First-principles data

RbLiHgS2 (I-4m2); r²SCAN+rVV10; formation energy: -1.03 eV/atom